DFT results

compound; symmetry; theory; result
PtAu4Zn5; P4/mmm; DFT-r2SCAN; "plasma frequency 8.12 eV; √⟨v_F²⟩ 11.9 ×10⁵ m/s; product of electrical resistivity ρ and carrier mean free path λ 9.28 ×10⁻¹⁶ Ω m²; smallest intraband plasma frequency 7.87 eV; maximum plasma energy ħω_p 8.24 eV; ρ × λ (best axis) 8.62 ×10⁻¹⁶ Ω m²"
ScPt2; I4_1/amd; DFT-r2SCAN; "plasma frequency 3.84 eV; √⟨v_F²⟩ 5.07 ×10⁵ m/s; product of electrical resistivity ρ and carrier mean free path λ 18.1 ×10⁻¹⁶ Ω m²; smallest intraband plasma frequency 2.54 eV; maximum plasma energy ħω_p 4.34 eV; ρ × λ (best axis) 14.3 ×10⁻¹⁶ Ω m²"
ZrNbCr4; F-43m; DFT-r2SCAN; "plasma frequency 4.41 eV; √⟨v_F²⟩ 4.41 ×10⁵ m/s; product of electrical resistivity ρ and carrier mean free path λ 11.5 ×10⁻¹⁶ Ω m²"
InSn4Se5; Immm; r2SCAN+rVV10; "plasma frequency 2.57 eV; √⟨v_F²⟩ 6.29 ×10⁵ m/s; product of electrical resistivity ρ and carrier mean free path λ 48.9 ×10⁻¹⁶ Ω m²; smallest intraband plasma frequency 2.40 eV; maximum plasma energy ħω_p 2.79 eV; ρ × λ (best axis) 38.9 ×10⁻¹⁶ Ω m²"